Task: estimate the r2SCAN result for yttrium indium oxide (space group P63cm, hexagonal).
Answer: Frohlich mass (hole) 2.9 m_e and Frohlich mass (electron) 0.40 m_e

Task: estimate the r2SCAN result for Al2 Ge1 Se1 (space group I-42d, tetragonal).
Answer: Frohlich mass (hole) 0.67 m_e and Frohlich mass (electron) 0.45 m_e